compound  symmetry  theory  EFG tensor eigenvalue Vzz for Zr [×10²¹ V/m²]  quadrupole asymmetry parameter for zirconium  absolute value of eQV_zz/h at the zirconium nucleus [MHz]  highest pure quadrupole resonance frequency of zirconium [MHz]
ZrPd₅Au₆  Cmmm  r²SCAN  -1.76  0.54  7.50  2.14